Simulation summary

orthorhombic TiSnPb<sub>2</sub>O<sub>6</sub> in Pmm2 by DFT (PBE) -> volume of the conventional unit cell (Z = 1) 148.8 Å³
rhombohedral Zr<sub>6</sub>Ag<sub>7</sub>F<sub>31</sub> in R-3 by PET-OMat-S (machine-learned potential) -> cell volume (hexagonal axes) 1726 Å³, number of atoms in the cell 132
AuIn2SnBi in P3m1 by hybrid DFT (HSE06) -> unit cell volume (Z = 1) 136.7 Å³
orthorhombic lithium magnesium nitride in Pnma by PET-OMAD-S+D3(BJ) (machine-learned potential) -> cell volume 119.4 Å³, number of formula units Z 4
orthorhombic Ta<sub>3</sub>ScC<sub>4</sub> in Cmmm by DFT (r2SCAN) -> cell volume (16 atoms) 181.0 Å³
SrLi2Y3S6 in C2/m by hybrid DFT (HSE06) -> unit cell volume (24 atoms) 522.9 Å³, volume per atom 21.79 Å³
trigonal SnNaC<sub>4</sub> in P-3m1 by r2SCAN+rVV10 -> unit cell volume (Z = 2) 191.4 Å³
monoclinic GaCd<sub>2</sub>AgSeS<sub>3</sub> in Cm by DFT (r2SCAN) -> cell volume 387.7 Å³, number of atoms in the cell 16, volume per atom 24.23 Å³
CdInCl3 in Pnma by HSE06+D3 -> unit cell volume (20 atoms) 566.4 Å³
cubic AlRh<sub>7</sub> in Fm-3m by N12 -> volume of the conventional unit cell (32 atoms) 435.6 Å³
triclinic Na<sub>2</sub>C<sub>3</sub>O<sub>6</sub> in P-1 by PBE0 -> conventional cell volume (11 atoms) 140.8 Å³
monoclinic FeNiF<sub>6</sub> in P2<sub>1</sub>/c by r2SCAN+U -> cell volume V 184.8 Å³, number of formula units Z 2
BaSrHf2O6 in Fm-3m by DFT (r2SCAN) -> unit cell volume (40 atoms) 565.8 Å³
CsRbH2Br2Cl2 in C2 by r2SCAN50 -> volume of the unit cell 493.3 Å³, number of formula units Z 2
rhombohedral In<sub>4</sub>P<sub>2</sub>AsSb in R3m by PBE+D4 -> unit-cell volume (hexagonal axes) 690.1 Å³, number of formula units Z 3
hexagonal CuHf<sub>5</sub>Sb<sub>3</sub> in P6<sub>3</sub>/mcm by DFT (r2SCAN) -> volume of the unit cell 360.9 Å³, number of formula units Z 2